Calculated properties

compound, space group, functional, coefficient of the T-linear term in the electronic heat capacity [mJ/(mol K²)]
rhombohedral RuCuAl4, R-3m, PBEsol+DMFT, 5.406